First-principles data

Mn3CrSe6 [R-3] by r²SCAN -> total magnetic moment 15.0 μB per formula unit
Mg2CdZn2S5 [Cmc21] by r²SCAN -> magnetic moment 0.00 μB per formula unit
Hf₃ZrC₄ [Pm-3m] by r²SCAN -> magnetic moment 0.00 μB/formula unit
CrIrAl5 [P4/mmm] by r²SCAN -> total magnetic moment 3.30 μB per formula unit